Computed values

barium fluorozirconate [Fm-3m], -0.75% isotropic strain within the (110) plane | HSE06+BSE | median energy of the optical transitions: 9.868 eV
K2CuAgHf2Te6 [Amm2] | DFT-r2SCAN | median energy of the optical transitions: 2.939 eV
alpha-PbO2-type tin(IV) oxide [Pbcn], ε = +2.4% along [001], all other strain components zero | TASK | median energy of the optical transitions: 10.93 eV
Ba5Sb2OSe [P4/mmm], in the Ba5Bi2OSe lattice | DFT-r2SCAN | median energy of the optical transitions: 3.873 eV
SrAg2SnS3Se [P1] | GW (G₀W₀@r2SCAN) | median energy of the optical transitions: 6.055 eV
NaCdF3 [R3c], ε_[11-20] = +2%, uniaxial | LAK | median energy of the optical transitions: 12.59 eV
Cu2BiAlSe4 [I-42m] | DFT-PBEsol | median energy of the optical transitions: 3.170 eV